Computed values

| Compound | Space group | System | Method | Remark | Result |
|---|---|---|---|---|---|
| GaP | F-43m | Ca migration by the vacancy mechanism, zinc-blende, on Ga's site, paired with a vacancy of Ga, charge -4 | DFT-HSE06 | The guest and the vacancy have formal charges of one sign, so they may repel, and be kept together only by the definition; The r2SCAN search in 216 sites also met a path whose top is at only about 1.9 eV | 3D migration barrier 2.28 eV |
| monoclinic hafnium oxide | - | arsenic hopping between interstitial positions, charge state -1 | RPA+ on HSE06's orbitals | this method missed its lab check | migration barrier in the (1 0 0) plane 1.92 eV |